Computed values

r2SCAN with spin–orbit coupling gives monoclinic RaLuAgS3 (#12) a spin splitting ΔEVB of 0.00 meV, a coefficient α of the SOC-induced valence-band spin splitting of 0.00 eV Å, a spin splitting ΔCB of 0.00 meV and a conduction-band spin-splitting coefficient α of 0.00 eV Å. r2SCAN with spin–orbit coupling predicts that monoclinic AgAlTeS (#9) has a spin splitting ΔEVB of 18 meV, a coefficient α of the SOC-induced valence-band spin splitting of 0.30 eV Å, a spin splitting ΔCB of 0.00 meV and a conduction-band spin-splitting coefficient α of 0.14 eV Å. r2SCAN with spin–orbit coupling predicts that triclinic C8H6CrO4 (#2) has a spin splitting ΔEVB of 0.00 meV, a coefficient α of the SOC-induced valence-band spin splitting of 0.00 eV Å, a spin splitting ΔCB of 0.00 meV and a conduction-band spin-splitting coefficient α of 0.00 eV Å. r2SCAN with spin–orbit coupling gives monoclinic Rb2LiLa(BO3)2 (#14) a spin splitting ΔEVB of 0.00 meV, a coefficient α of the SOC-induced valence-band spin splitting of 0.00 eV Å, a spin splitting ΔCB of 0.00 meV and a conduction-band spin-splitting coefficient α of 0.00 eV Å. r2SCAN with spin–orbit coupling predicts that Na5Zr2F13 (C2/m) has a spin splitting ΔEVB of 0.00 meV, a coefficient α of the SOC-induced valence-band spin splitting of 0.00 eV Å, a spin splitting ΔCB of 0.00 meV and a conduction-band spin-splitting coefficient α of 0.00 eV Å. r2SCAN with spin–orbit coupling gives trigonal CsHgBr3 (#152) a spin splitting ΔEVB of 0.00 meV, a spin splitting ΔCB of 0.00 meV and a conduction-band spin-splitting coefficient α of 0.06 eV Å. r2SCAN with spin–orbit coupling gives triclinic KNb2Cl11 (#2) a spin splitting ΔEVB of 0.00 meV, a coefficient α of the SOC-induced valence-band spin splitting of 0.00 eV Å, a spin splitting ΔCB of 0.00 meV and a conduction-band spin-splitting coefficient α of 0.00 eV Å. r2SCAN with spin–orbit coupling predicts that rhombohedral CdAlSbS (#160) has a spin splitting ΔEVB of 0.00 meV, a spin splitting ΔCB of 1 meV and a conduction-band spin-splitting coefficient α of 0.16 eV Å. r2SCAN with spin–orbit coupling predicts that triclinic P2N7H12Cl (#2) has a spin splitting ΔEVB of 0.00 meV, a coefficient α of the SOC-induced valence-band spin splitting of 0.00 eV Å, a spin splitting ΔCB of 0.00 meV and a conduction-band spin-splitting coefficient α of 0.00 eV Å. r2SCAN with spin–orbit coupling predicts that tetragonal ZnAu2I4 (#121) has a spin splitting ΔEVB of 21 meV, a coefficient α of the SOC-induced valence-band spin splitting of 0.54 eV Å, a spin splitting ΔCB of 0.00 meV and a conduction-band spin-splitting coefficient α of 0.06 eV Å. r2SCAN with spin–orbit coupling predicts that triclinic C10H4Cl2N2S (#2) has a spin splitting ΔEVB of 0.00 meV, a coefficient α of the SOC-induced valence-band spin splitting of 0.00 eV Å, a spin splitting ΔCB of 0.00 meV and a conduction-band spin-splitting coefficient α of 0.00 eV Å. r2SCAN with spin–orbit coupling predicts that K2BaHg2Se4 (C2/m) has a spin splitting ΔEVB of 0.00 meV, a coefficient α of the SOC-induced valence-band spin splitting of 0.00 eV Å, a spin splitting ΔCB of 0.00 meV and a conduction-band spin-splitting coefficient α of 0.00 eV Å. r2SCAN with spin–orbit coupling gives rhombohedral YAc(CN2)3 (#146) a spin splitting ΔEVB of 28 meV, a spin splitting ΔCB of 2 meV and a conduction-band spin-splitting coefficient α of 0.06 eV Å. r2SCAN with spin–orbit coupling gives tetragonal Ba4SnF10 (#87) a spin splitting ΔEVB of 0.00 meV, a coefficient α of the SOC-induced valence-band spin splitting of 0.00 eV Å, a spin splitting ΔCB of 0.00 meV and a conduction-band spin-splitting coefficient α of 0.00 eV Å. r2SCAN with spin–orbit coupling gives triclinic C14H8N2O8 (#2) a spin splitting ΔEVB of 0.00 meV, a coefficient α of the SOC-induced valence-band spin splitting of 0.00 eV Å, a spin splitting ΔCB of 0.00 meV and a conduction-band spin-splitting coefficient α of 0.00 eV Å. r2SCAN with spin–orbit coupling gives C21H24O11 (P1) a spin splitting ΔEVB of 3 meV and a spin splitting ΔCB of 0.00 meV. r2SCAN with spin–orbit coupling predicts that Cs2Li2TeSe (P4mm) has a spin splitting ΔEVB of 0.00 meV and a spin splitting ΔCB of 0.00 meV. r2SCAN with spin–orbit coupling predicts that monoclinic Y4N2S3 (#15) has a spin splitting ΔEVB of 0.00 meV, a coefficient α of the SOC-induced valence-band spin splitting of 0.00 eV Å, a spin splitting ΔCB of 0.00 meV and a conduction-band spin-splitting coefficient α of 0.00 eV Å. r2SCAN with spin–orbit coupling gives orthorhombic NaSrAs (#62) a spin splitting ΔEVB of 0.00 meV, a coefficient α of the SOC-induced valence-band spin splitting of 0.00 eV Å, a spin splitting ΔCB of 0.00 meV and a conduction-band spin-splitting coefficient α of 0.00 eV Å. r2SCAN with spin–orbit coupling predicts that CH6F6N3P (R-3m) has a spin splitting ΔEVB of 0.00 meV, a coefficient α of the SOC-induced valence-band spin splitting of 0.00 eV Å, a spin splitting ΔCB of 0.00 meV and a conduction-band spin-splitting coefficient α of 0.00 eV Å. r2SCAN with spin–orbit coupling predicts that CaSn2S3 (P-3m1) has a spin splitting ΔEVB of 0.00 meV, a coefficient α of the SOC-induced valence-band spin splitting of 0.00 eV Å, a spin splitting ΔCB of 0.00 meV and a conduction-band spin-splitting coefficient α of 0.00 eV Å. r2SCAN with spin–orbit coupling gives monoclinic Ca3SiN3F (#15) a spin splitting ΔEVB of 0.00 meV, a coefficient α of the SOC-induced valence-band spin splitting of 0.00 eV Å, a spin splitting ΔCB of 0.00 meV and a conduction-band spin-splitting coefficient α of 0.00 eV Å. r2SCAN with spin–orbit coupling gives triclinic C15H8BrNS2 (#2) a spin splitting ΔEVB of 0.00 meV, a coefficient α of the SOC-induced valence-band spin splitting of 0.00 eV Å, a spin splitting ΔCB of 0.00 meV and a conduction-band spin-splitting coefficient α of 0.00 eV Å. r2SCAN with spin–orbit coupling gives Na4HgP2 (R-3m) a spin splitting ΔEVB of 0.00 meV, a coefficient α of the SOC-induced valence-band spin splitting of 0.00 eV Å, a spin splitting ΔCB of 0.00 meV and a conduction-band spin-splitting coefficient α of 0.00 eV Å. r2SCAN with spin–orbit coupling predicts that rhombohedral Ag2GeTeO6 (#146) has a spin splitting ΔEVB of 5 meV and a spin splitting ΔCB of 0.00 meV. r2SCAN with spin–orbit coupling gives Ta3Sb(PO4)6 (R3) a spin splitting ΔEVB of 0.00 meV, a spin splitting ΔCB of 0.00 meV and a conduction-band spin-splitting coefficient α of 0.05 eV Å. r2SCAN with spin–orbit coupling gives spinel Rb2Hg(CN)4 a spin splitting ΔEVB of 0.00 meV, a coefficient α of the SOC-induced valence-band spin splitting of 0.00 eV Å, a spin splitting ΔCB of 0.00 meV and a conduction-band spin-splitting coefficient α of 0.00 eV Å. r2SCAN with spin–orbit coupling gives hexagonal Na3Sr3SbP2 (#189) a spin splitting ΔEVB of 0.00 meV and a spin splitting ΔCB of 0.00 meV. r2SCAN with spin–orbit coupling gives tetragonal Ag2AlBS4 (#82) a spin splitting ΔEVB of 20 meV and a spin splitting ΔCB of 0.00 meV. r2SCAN with spin–orbit coupling predicts that C22H24CdCl2N8O2S2 (P-1) has a spin splitting ΔEVB of 0.00 meV, a coefficient α of the SOC-induced valence-band spin splitting of 0.00 eV Å, a spin splitting ΔCB of 0.00 meV and a conduction-band spin-splitting coefficient α of 0.00 eV Å. r2SCAN with spin–orbit coupling predicts that orthorhombic AgSe3I (#53) has a spin splitting ΔEVB of 0.00 meV, a coefficient α of the SOC-induced valence-band spin splitting of 0.00 eV Å, a spin splitting ΔCB of 0.00 meV and a conduction-band spin-splitting coefficient α of 0.00 eV Å. r2SCAN with spin–orbit coupling predicts that triclinic C11H15NO3 (#2) has a spin splitting ΔEVB of 0.00 meV, a coefficient α of the SOC-induced valence-band spin splitting of 0.00 eV Å, a spin splitting ΔCB of 0.00 meV and a conduction-band spin-splitting coefficient α of 0.00 eV Å.